Bi1 Sb3 Y4 (Cmmm) by MACE-MPA-0 (machine-learned potential) -> E$_f$ -1.10 eV/atom
Sr4S3 (R-3m) by r2SCAN+rVV10 -> bulk modulus B 40 GPa
Ir5PdAl6 (Cmmm) by r2SCAN meta-GGA -> E$_f$ -0.99 eV/atom
B2 ErMg(110) on cubic KCl(100) by r2SCAN+rVV10 (remark: this method failed a lab check: work of separation) -> work of separation (WoS) 0.30 J m⁻²
ordered YMg$_{0.75}$Zn$_{0.25}$ (P4/mmm) by r2SCAN meta-GGA -> E$_f$ -0.18 eV/atom
Ba2 La1 Mo1 O6 (C2/m), (11-1)-oriented surface, top layer O, then LaMoO$_2$, from the bulk band edges by r2SCAN+U -> E$_{vac}$ − E$_{VBM}$ 3.88 eV
La2MoO5 (I4/m) by r2SCAN+U and HSE06 (remark: has imaginary modes) -> electronic dielectric constant 5.02, index of refraction 2.24, linear birefringence 0.300, below-bandgap Fresnel reflectance 0.147, electronic contribution to the polarizability 16.7 Å³ per formula unit, max. polar LO freq. 715 cm-1
DyCo0.75Ru0.25Si (Pnma), random alloy by r2SCAN meta-GGA -> E$_f$ -0.74 eV/atom
2H-MoS$_2$, Cl–H defect pair (Cl$_{S}$–H$_{i}$) by r2SCAN meta-GGA -> (2+/0) defect level above the top of the valence band 0.34 eV, (0/1-) defect level above the top of the valence band 0.89 eV
Al2 Co1 Si2 (C2/m) by r2SCAN meta-GGA -> net spin moment 0.00 μB/atom
monoclinic Cu2SiS3 (Cc), P on Si's site, in the growth that favours it most by r2SCAN with HSE06 band edges -> energy of defect formation with the Fermi level at the gap centre 2.19 eV
Ga2 Ge1 Rh1 (Cmcm) by r2SCAN meta-GGA -> minimum Ga–Ga interatomic distance 2.47 angstrom, Rh–Ge nearest-neighbor distance 2.51 angstrom
Bi3 Nb1 O7 (P-1) by r2SCAN meta-GGA -> elastic constant C$_{11}$ 156 GPa, elastic constant C$_{12}$ 39.0 GPa, elastic constant C$_{13}$ 50.2 GPa, elastic constant C$_{22}$ 123 GPa, elastic constant C$_{23}$ 69.3 GPa, elastic constant C$_{33}$ 211 GPa
Ce1 La1 O2 Se1 (P3m1) by r2SCAN meta-GGA -> number of electrons in occupied 4f states per Ce atom 1.2, DOS-weighted average of E − E$_{VBM}$ over occupied Ce 4f states -0.49 eV, number of electrons in occupied 2p states per O atom 4.7, DOS-weighted average of E − E$_{VBM}$ over occupied O 2p states -4.56 eV, number of electrons in occupied 4p states per Se atom 4.6, DOS-weighted average of E − E$_{VBM}$ over occupied Se 4p states -3.19 eV
ordered In$_{0.5}$Ga$_{0.5}$BN$_2$ (P3m1) by DFT-LDA -> E$_f$ -0.40 eV/atom
bcc Nb(110) on tetragonal AgAuF$_4$(100) by r2SCAN+rVV10 (remark: this method failed a lab check: work of separation) -> work of separation (WoS) 5.09 J m⁻²
C$_{12}$H$_{13}$N$_3$S (P-1) by r2SCAN+rVV10 -> bulk modulus B 12 GPa
Au1 Ba6 Pd1 (R-3) by r2SCAN meta-GGA -> ρλ product along the least favorable axis 62.0 ×10⁻¹⁶ Ω m², spin polarization P of the electric current 14 %
Ba1 O6 Ta1 V1 (P3), negative charge carriers (e⁻) by HSE06 + SOC (remark: The electrons are so heavy that they may hop rather than move in bands, which the calculation assumes) -> absolute Seebeck coefficient S(T = 600 K) at doping level N = 1e+18 cm⁻³ -850 uV/K, absolute Seebeck coefficient S(T = 600 K) at doping level N = 1e+19 cm⁻³ -652 uV/K, absolute Seebeck coefficient S(T = 600 K) at doping level N = 1e+20 cm⁻³ -453 uV/K, absolute Seebeck coefficient S(T = 600 K) at doping level N = 1e+21 cm⁻³ -256 uV/K
Sc3Rh2Ga3Ge (P-62m) by r2SCAN meta-GGA -> absorption cross section per particle volume (C$_{abs}$/V) for a small sphere immersed in water, 400 to 700 nm 13 μm²/μm³, absorption cross section per particle volume (C$_{abs}$/V) for a small sphere immersed in water, 700 to 1350 nm 4.4 μm²/μm³
Mn1 Ru1 (Pm-3m) by r2SCAN + SOC -> spin part of the magnetisation 1.36 T
Bi1 S1 Sb1 Te2 (R3m) by r2SCAN+rVV10 and r2SCAN -> directionally averaged high-frequency permittivity 20.49
YZn10Ga2 (Fmmm) by r2SCAN meta-GGA -> partial DOS of Y 4d states at E$_F$ per eV and Y atom 0.63, partial DOS of Zn 3d states at E$_F$ per eV and Zn atom 0.008, partial DOS of Ga 4s states at E$_F$ per eV and Ga atom 0.089, partial DOS of Ga 4p states at E$_F$ per eV and Ga atom 0.23
Ag1 F2 O6 S2 (P2$_1$/c), (010)-oriented surface, top layer half a plane of F, then O, half a plane of O, S, S, O, O, 2 O (out of 3 O), half a plane of F and 2 Ag by r2SCAN meta-GGA -> atom-projected moment m of the Ag atoms closest to the surface 0.47 μ_B
In(101) on WSi2(101) (molybdenum disilicide structure) by r2SCAN+rVV10 -> interfacial cleavage energy 1.66 J m⁻², work of adhesion (lesser of the work of separation and twice the metal surface energy) 1.03 J m⁻², angle of contact 0 deg, interlayer distance at the interface 2.26 angstrom
Br3 Ca1 In1 (Cmcm), p-type conduction by HSE06 + SOC -> peak τ-scaled power factor σS²/τ at 300 K 5.0 ×10¹⁰ W/(m K² s), peak τ-scaled power factor σS²/τ at 600 K 12 ×10¹⁰ W/(m K² s)
B1 Fe6 Ge2 (P-62m) by r2SCAN meta-GGA -> shear modulus G 86 GPa, Young's modulus of elasticity 222 GPa
Fe1 Ni1 P1 (I-4m2) by r2SCAN meta-GGA -> bulk modulus B 143 GPa
Al7 Hf1 Mn5 (Imm2) by r2SCAN meta-GGA -> partial DOS of Hf 5d states at E$_F$ per eV and Hf atom 0.57, partial DOS of Mn 3d states at E$_F$ per eV and Mn atom 0.85, partial DOS of Al 3p states at E$_F$ per eV and Al atom 0.20
Au1 Ca2 Li1 N2 (P4$_2$/mnm) by r2SCAN meta-GGA -> E$_f$ -0.76 eV/atom
Bi2 I2 S1 Te1 (Pm), free-standing 2D crystal, thickness 1 layer by r2SCAN+D3(BJ) -> orientationally averaged effective hole mass (harmonic average) 0.714 m_e
Pt2 Ta1 Ti5 (P-4m2) by r2SCAN meta-GGA -> slope of ln(magnetic moment) vs. ln(volume) 1.90, bulk modulus of elasticity 179 GPa